DFT results

According to r2SCAN+rVV10 and r2SCAN, Sr₃As₄ (Fdd2) has an average LO phonon energy of 20 meV.
At the r2SCAN+rVV10 and r2SCAN level, Ba₄CaTe₅ (R3̄m) shows an average LO phonon energy of 19 meV.
At the r2SCAN+rVV10 and r2SCAN level, KNdTe₂ (R3̄m) shows an average LO phonon energy of 20 meV.
At the r²SCAN level, MgZn3Se4 (P-43m) shows an average LO phonon energy of 32 meV.
According to r2SCAN+rVV10 and r2SCAN, YBiSe₃ (P2₁/m) has an average LO phonon energy of 21 meV.